## Fe2F5·2H2O (C2/c, monoclinic)
r²SCAN+U results
ΔH_f: -1.91 eV atom⁻¹

## Fe2B(101) (I4/mcm) on SiO2(100) (P4_12_12), fit 2
r²SCAN+rVV10 results
minimum atom–atom distance between film and substrate: 1.96 angstrom

## La2Rh6Sb (C2/m, monoclinic)
DFT-r2SCAN results
electric field gradient (EFG) V_zz at lanthanum nuclei: 3.25 ×10²¹ V/m²
EFG asymmetry parameter η at the La site: 0.75
magnitude of e²qQ/h at the La site: 16.2 MHz
max. NQR freq. (La): 3.26 MHz
electric field gradient (EFG) V_zz at antimony nuclei: -7.78 ×10²¹ V/m²
EFG asymmetry parameter η at the Sb site: 0.17

## CsSe2Y (P6_3/mmc, hexagonal)
r²SCAN+rVV10 results
ab-plane hole mass: 0.65 m_0
m*_h,∥c: 27 m_0

## CeLi3Sc2Te6 (C2/m, monoclinic)
r²SCAN+rVV10 results
calculated minimum direct band gap: 0.54 eV
calculated electronic band gap E_g with SOC included: 0.48 eV

## Bi2Ga2Sc5 (Cmce, orthorhombic)
DFT-r2SCAN results
ΔH_f: -0.77 eV atom⁻¹

## Ni2Ge(001) (Pnma)/YOF(0001) (R-3m) Schottky contact
r²SCAN+rVV10 with HSE06 band edges results
remark: this method failed a lab check: a barrier's change between two metals on one substrate
Schottky barrier height for electrons: 3.05 eV
Schottky barrier height for holes: 3.61 eV

## YVO3 (Pnma), Y 3d5/2 core level
r²SCAN+U results
E_B measured from E_VBM: 157.37 eV

## Au12CrIn3 (P4/mmm, tetragonal), neutral In vacancy defect (site 1 of 2), supercell size: 32 atoms, reference: pure elements
DFT-PBEsol results
formation energy: 0.87 eV

## AtCl3Mn2 (P-3m1, trigonal)
r²SCAN+U+rVV10 results
ΔH_f: -1.35 eV atom⁻¹

## IrMo3 (Pm-3n, cubic), (210) facet
DFT (LDA) results
E_vac − E_F: 4.78 eV

## AgMg(110) bonded to Ti-ended 211 MAX-type Ti2SC(0001)
r²SCAN+rVV10 results
separation work: 2.94 J m-2
metal–substrate work of adhesion W_a (not exceeding 2σ_metal): 2.18 J m-2
contact angle: 0 °
metal–substrate distance: 2.51 angstrom